Computed values

Within r²SCAN with HSE06's shift, amorphous As36Te64 (remark: a learned potential made the glass) is found to have an index of refraction at 1550 nm of 4.533.
amorphous As33Ag17S50 was studied in r²SCAN with HSE06's shift (remark: a learned potential made the glass), where its index of refraction at 1550 nm equals 2.896.
amorphous Si₀.₁₅Sb₀.₀₉Te₀.₇₆ was studied in r²SCAN with HSE06's shift (remark: a learned potential made the glass), where its index of refraction at 1550 nm equals 3.988.
glassy AsSe (atomic ratio As:Se = 11:89) was studied in r²SCAN with HSE06's shift (remark: a learned potential made the glass), where its index of refraction at 1550 nm equals 2.704.
Within r²SCAN with HSE06's shift, glassy InGeSe (atomic ratio In:Ge:Se = 6:23:71) (remark: a learned potential made the glass) is found to have an index of refraction at 1550 nm of 2.502.
Within r²SCAN with HSE06's shift, glassy SbTeSe (atomic ratio Sb:Te:Se = 33:42:25) (remark: a learned potential made the glass) is found to have an index of refraction at 1550 nm of 4.606.
Within r²SCAN with HSE06's shift, glassy GeSbTe (atomic ratio Ge:Sb:Te = 17:31:52) (remark: a learned potential made the glass) is found to have an index of refraction at 1550 nm of 5.291.
amorphous Sb48Ge16Te36 was studied in r²SCAN with HSE06's shift (remark: a learned potential made the glass), where its index of refraction at 1550 nm equals 5.260.
glassy GeAsTeS (atomic ratio Ge:As:Te:S = 30:7:28:35) was studied in r²SCAN with HSE06's shift (remark: a learned potential made the glass), where its index of refraction at 1550 nm equals 2.948.